Computed values

Mg8Zn2Ga (C2/m) was studied in r2SCAN, where its optical dielectric constant (real part, 633 nm) equals -29 and its imaginary part of the dielectric function at 633 nm equals 27.